Computed values

Compound  Space group  Functional  Result
TiSi4C5  R3m  PBEsol  cell volume (hexagonal axes) 325.1 Å³; number of atoms in the cell 30
MgZnO2  R3m  LDA  cell volume (hexagonal axes, 12 atoms) 136.8 Å³
As1 O6 Sb1 Sr1  P-31m, No. 162  LDA  cell volume (Z = 2) 237.4 Å³; volume per atom 13.19 Å³
CsSnI3  C2/m  r²SCAN+rVV10  cell volume 895.0 Å³; number of formula units Z 4
HgAlGaS4  I-4  PET-OMAD-S (machine-learned potential)  cell volume 309.8 Å³; number of atoms in the cell 14
Al3 Fe1 Si2 Y3  P-62m, No. 189  PBEsol  cell volume (Z = 1) 166.1 Å³
B2 AuZn  Pm-3m, No. 221  r2SCAN  cell volume 31.22 Å³; number of atoms in the cell 2
YI3  R-3  r²SCAN+D3(BJ)  cell volume (hexagonal axes, 24 atoms) 1026 Å³; volume per atom 42.76 Å³
ordered W0.5Mo0.5S1.5Se0.5  P3m1, No. 156  r²SCAN+D3(BJ)  cell volume 111.1 Å³; number of atoms in the cell 6; volume per atom 18.51 Å³
Al1 In5 P6  Cm, No. 8  PBEsol  cell volume (Z = 2) 587.6 Å³
Ba2 O6 Te1 Zn1  R-3m, No. 166  r2SCAN  cell volume (hexagonal axes, 60 atoms) 846.6 Å³
Br2 Cl1 Rb3  P-3m1, No. 164  PBEsol  cell volume 230.1 Å³; number of atoms in the cell 6